Simulation summary

* Sr5B4TeO14 (space group P4/mnc): r2SCAN one-dimensional r.m.s. amplitude of vibration of strontium atoms at 298 K 0.119 Å, one-dimensional r.m.s. amplitude of vibration of boron atoms at 298 K 0.083 Å, one-dimensional r.m.s. amplitude of vibration of tellurium atoms at 298 K 0.076 Å, one-dimensional r.m.s. amplitude of vibration of oxygen atoms at 298 K 0.118 Å
* MoPt2-type Pt2W: r2SCAN one-dimensional r.m.s. amplitude of vibration of tungsten atoms at 298 K 0.054 Å, one-dimensional r.m.s. amplitude of vibration of platinum atoms at 298 K 0.054 Å
* ordered Mg0.5Hg0.5Se (space group #115): r2SCAN+rVV10 one-dimensional r.m.s. amplitude of vibration of magnesium atoms at 298 K 0.145 Å, one-dimensional r.m.s. amplitude of vibration of mercury atoms at 298 K 0.195 Å, one-dimensional r.m.s. amplitude of vibration of selenium atoms at 298 K 0.144 Å
* ordered Mg0.4Cd0.6Se (space group #119): r2SCAN+rVV10 one-dimensional r.m.s. amplitude of vibration of magnesium atoms at 298 K 0.129 Å, one-dimensional r.m.s. amplitude of vibration of cadmium atoms at 298 K 0.141 Å, one-dimensional r.m.s. amplitude of vibration of selenium atoms at 298 K 0.122 Å
* Cu2Mg2Ba3P4 (space group #164): r2SCAN one-dimensional r.m.s. amplitude of vibration of barium atoms at 298 K 0.095 Å, one-dimensional r.m.s. amplitude of vibration of magnesium atoms at 298 K 0.093 Å, one-dimensional r.m.s. amplitude of vibration of copper atoms at 298 K 0.106 Å, one-dimensional r.m.s. amplitude of vibration of phosphorus atoms at 298 K 0.088 Å
* L21 SnHfNi2: r2SCAN one-dimensional r.m.s. amplitude of vibration of nickel atoms at 298 K 0.113 Å, one-dimensional r.m.s. amplitude of vibration of hafnium atoms at 298 K 0.069 Å, one-dimensional r.m.s. amplitude of vibration of tin atoms at 298 K 0.075 Å
* TcCs2F6 (space group #164): r2SCAN one-dimensional r.m.s. amplitude of vibration of cesium atoms at 298 K 0.140 Å, one-dimensional r.m.s. amplitude of vibration of technetium atoms at 298 K 0.115 Å, one-dimensional r.m.s. amplitude of vibration of fluorine atoms at 298 K 0.156 Å
* florenskyite (FeTiP): r2SCAN one-dimensional r.m.s. amplitude of vibration of titanium atoms at 298 K 0.062 Å, one-dimensional r.m.s. amplitude of vibration of iron atoms at 298 K 0.067 Å, one-dimensional r.m.s. amplitude of vibration of phosphorus atoms at 298 K 0.062 Å
* MgCa5S6 (space group #12): r2SCAN one-dimensional r.m.s. amplitude of vibration of calcium atoms at 298 K 0.089 Å, one-dimensional r.m.s. amplitude of vibration of magnesium atoms at 298 K 0.114 Å, one-dimensional r.m.s. amplitude of vibration of sulfur atoms at 298 K 0.087 Å
* MgTeO4 (space group P2/c): r2SCAN one-dimensional r.m.s. amplitude of vibration of magnesium atoms at 298 K 0.073 Å, one-dimensional r.m.s. amplitude of vibration of tellurium atoms at 298 K 0.053 Å, one-dimensional r.m.s. amplitude of vibration of oxygen atoms at 298 K 0.073 Å
* A-Gd2O3: r2SCAN one-dimensional r.m.s. amplitude of vibration of gadolinium atoms at 298 K 0.071 Å, one-dimensional r.m.s. amplitude of vibration of oxygen atoms at 298 K 0.089 Å
* Th2PON (space group #156): r2SCAN one-dimensional r.m.s. amplitude of vibration of thorium atoms at 298 K 0.059 Å, one-dimensional r.m.s. amplitude of vibration of phosphorus atoms at 298 K 0.072 Å, one-dimensional r.m.s. amplitude of vibration of oxygen atoms at 298 K 0.078 Å, one-dimensional r.m.s. amplitude of vibration of nitrogen atoms at 298 K 0.076 Å
* HoTlTe2 (space group #166): r2SCAN+rVV10 one-dimensional r.m.s. amplitude of vibration of thallium atoms at 298 K 0.150 Å, one-dimensional r.m.s. amplitude of vibration of holmium atoms at 298 K 0.100 Å, one-dimensional r.m.s. amplitude of vibration of tellurium atoms at 298 K 0.101 Å